Simulation summary

| formula | space group | case | theory | remark | result |
|---|---|---|---|---|---|
| C<sub>12</sub>H<sub>12</sub>CoN<sub>10</sub>O<sub>2</sub>S<sub>2</sub> | P2<sub>1</sub>/c | - | r²SCAN+rVV10 | - | μ<sub>0M</sub> 0.083 T |
| InAlBAs3 | Pmn2_1 | - | DFT (PBEsol) | - | shear modulus (VRH average) 44.01 GPa; aggregate Young's modulus Y (VRH) 110.7 GPa; Hill-averaged Poisson ratio 0.258; empirical-model Hv 6.645 GPa; speed of sound (longitudinal, polycrystalline) 5.189 km s⁻¹ |
| Ni<sub>2</sub>AuGa | Fm-3m | - | GAM | - | electronic DOS in a window of about ±0.2 eV centered on the Fermi energy 0.606 states/eV per atom; Fermi-surface average of v<sub>F</sub> 5.141 10⁵ m/s |
| Hf2CuSb3 | P-4m2 | - | DFT (r2SCAN) | - | shear modulus 50.3 GPa; elastic modulus 129 GPa; Poisson's ratio ν 0.29; density 10 g/cm³; bulk modulus B 101 GPa; universal anisotropy index (5G_V/G<sub>R</sub> + K<sub>V</sub>/K<sub>R</sub> − 6) 0.53 |
| Ni2HgCd | Fdd2 | - | DFT (r2SCAN) | - | mean atomic volume 15.4 A^3/atom |
| MgZn<sub>2</sub>Te<sub>3</sub> | Imm2 | temperature: 300, mass of: Te, mass: 79.0 | Boltzmann equation in r²SCAN+rVV10, with Te's mass set to 79 | - | average lattice thermal conductivity at 300 K (BTE, r2SCAN) with the atomic mass of one element changed 10.53 W/m·K; lattice thermal conductivity along the most conductive direction at 300 K (BTE, r2SCAN, atomic mass of one element changed) 11.29 W/m·K; lattice thermal conductivity along the least conductive direction at 300 K (BTE, r2SCAN, one element's atomic mass modified) 10.12 W/m·K; ratio of κ<sub>ph</sub> along the most conductive direction to that along the least conductive at 300 K with one element assigned a different mass (Boltzmann transport, r²SCAN meta-GGA) 1.12; mean phonon thermal conductivity of the isotopically pure crystal at 300 K from the Boltzmann transport equation in r2SCAN, with the mass of one element altered 10.82 W/m·K; mean fractional linewidth ⟨Γ/ω⟩ at T = 300 K from the phonon BTE (r2SCAN, one element assigned a different mass) 1.13 % |
| non-crystalline Zr-Hf-Y-O (cation ratio Zr:Hf:Y = 52:26:22) | - | - | r²SCAN with HSE06's shift | a learned potential made the glass | calculated optical gap E<sub>opt</sub> from Tauc extrapolation 5.241 eV; optical constant n at 633 nm 2.119 |
| hexagonal MoSe<sub>2</sub>(0001)/trigonal HfS<sub>2</sub>(0001) | - | - | r²SCAN+rVV10 | - | interfacial work of separation 0.29 J/m^2; minimum interfacial distance 3.42 angstrom; potential step due to the interface dipole -0.08 eV |
| antiperovskite Sc<sub>3</sub>TlC | - | - | HSE06 + spin-orbit coupling | - | S (undoped, τ ∝ 1/DOS, 300 K) 24 uV/K; S (undoped, τ ∝ 1/DOS, 600 K) 23 uV/K; S (undoped, τ ∝ 1/DOS, 900 K) 28 uV/K |
| Cs<sub>4</sub>GeBr<sub>6</sub> | R-3c | - | r²SCAN+rVV10 | - | electron DOS mass m<sub>de</sub> 1.5 m_e; effective density of states at the conduction band edge at 300 K 4.5e+19 cm⁻³; energy separation to the next conduction band 0.15 eV; m<sub>h</sub> 6.2 m_e; hole density-of-states effective mass 6.2 m_e; hole effective density of states (Nv) at 300 K 3.9e+20 cm⁻³ |
| K<sub>2</sub>Al<sub>2</sub>O(OH)<sub>6</sub> | Aea2 | - | DFT (r2SCAN) | - | mean atomic volume 11.2 A^3/atom |
| MgZrZn<sub>10</sub> | Pmmm | - | DFT (r2SCAN) | - | Zr 4d partial density of states at the Fermi level per eV per Zr atom 1.16; Zn 3d partial density of states at the Fermi level per eV per Zn atom 0.007 |